Calculated properties

Q: What does r2SCAN+rVV10 with HSE06 band edges give for the FeAs2(010) [Pnnm]/La2Si2O7(001) [P2_1/c] heterojunction?
A: The band offset VBM(FeAs2) − VBM(La2Si2O7) is 3.32 eV and the band offset CBM(FeAs2) − CBM(La2Si2O7) is -2.30 eV.

Task: estimate the r2SCAN+rVV10 with HSE06 band edges result for the SnO2(110) [P4_2/mnm]/CdSe(110) [F-43m] heterojunction.
Answer: band offset VBM(SnO2) − VBM(CdSe) -2.17 eV and band offset CBM(SnO2) − CBM(CdSe) -0.711 eV

Task: estimate the r2SCAN+rVV10 with dielectric-dependent hybrid r2SCAN band edges result for the CdS(10-10) [P6_3mc]/CuInSe2(101) [I-42d] heterojunction (remark: this method missed its lab check).
Answer: band offset VBM(CdS) − VBM(CuInSe2) -1.66 eV and band offset CBM(CdS) − CBM(CuInSe2) 0.27 eV
When the interface of CdS with CuInSe2 is measured, the valence band offset is 0.8 eV (CuInSe2's edge is the higher, polycrystal, Cu-poor film surface, chemical bath deposited CdS, S/Se intermixing, photoelectron spectroscopy) and the conduction band offset is 0 eV (in size, film, Cu-poor polycrystalline CuInSe2, chemical-bath CdS, S/Se intermixed interface, inverse photoemission and photoemission).

Task: estimate the r2SCAN+rVV10 with HSE06 band edges result for the GdAlO3(100) [Pnma]/Lu2WO6(001) [P2/c] heterojunction (remark: 4f levels left out).
Answer: band offset VBM(GdAlO3) − VBM(Lu2WO6) -0.14 eV and band offset CBM(GdAlO3) − CBM(Lu2WO6) 1.95 eV

Task: estimate the r2SCAN+rVV10 with HSE06 band edges result for P21/m HfSe3(001) on Pcca BiGaO3(001).
Answer: band offset VBM(HfSe3) − VBM(BiGaO3) 1.36 eV and band offset CBM(HfSe3) − CBM(BiGaO3) -0.755 eV

Q: What does r2SCAN+rVV10 with HSE06 band edges give for the KSmS2(0001) [R-3m]/MgTe2O5(010) [Pbcn] heterojunction (remark: 4f levels left out)?
A: The band offset VBM(KSmS2) − VBM(MgTe2O5) is 2.72 eV and the band offset CBM(KSmS2) − CBM(MgTe2O5) is 2.54 eV.

Q: What does r2SCAN+rVV10 with HSE06 band edges give for the MgI2(0001) [P-3m1]/CaMg2N2(0001) [P-3m1] heterojunction?
A: The band offset VBM(MgI2) − VBM(CaMg2N2) is -3.16 eV and the band offset CBM(MgI2) − CBM(CaMg2N2) is -2.32 eV.

Task: estimate the r2SCAN+rVV10 result for Fd-3m Ge(110) on P-4m2 InGaP2(112) [zincblende (110)], fit 2 (remark: not checked against measurements).
Answer: band offset VBM(Ge) − VBM(InGaP2) 0.82 eV and band offset CBM(Ge) − CBM(InGaP2) -0.20 eV

Q: What does r2SCAN+rVV10 with HSE06 band edges give for Pmc21 AlGaN2(010) [wurtzite (10-10)] on R-3c Al2O3(01-12)?
A: The band offset VBM(AlGaN2) − VBM(Al2O3) is 1.38 eV and the band offset CBM(AlGaN2) − CBM(Al2O3) is -2.43 eV.

Task: estimate the r2SCAN+rVV10 with HSE06 band edges result for the Bi12GeO20(100) [I23]/TeO3(01-12) [R-3c] heterojunction.
Answer: band offset VBM(Bi12GeO20) − VBM(TeO3) 2.51 eV

Task: estimate the r2SCAN+rVV10 with HSE06 band edges result for the Li2Se(110) [Fm-3m]/CuInSe2(110) [I-42d] heterojunction.
Answer: band offset VBM(Li2Se) − VBM(CuInSe2) -1.04 eV and band offset CBM(Li2Se) − CBM(CuInSe2) 1.90 eV

Task: estimate the r2SCAN+rVV10 with HSE06 band edges result for the BP(100) [F-43m]/BaAgP(10-10) [P6_3/mmc] heterojunction.
Answer: band offset VBM(BP) − VBM(BaAgP) -0.657 eV and band offset CBM(BP) − CBM(BaAgP) 0.558 eV